Mn1 Pt4 (I4/m) was studied in mBEEF (remark: other calculations of this phase find no net moment), where its total spin moment equals 4.65 μB/formula unit.
Ca1 Na2 O6 Os1 (P21/c) was studied in r²SCAN, where its total spin moment equals 0.00 μB/formula unit.